Q: What does DFT (r2SCAN) give for V3Ru (Immm, orthorhombic)?
A: The V 3d electron count per atom (filled states) is 3.9, the occupied V 3d band center relative to the Fermi level is -1.84 eV, the Ru 4d electron count per atom (filled states) is 7.3 and the occupied Ru 4d band center relative to the Fermi level is -3.39 eV.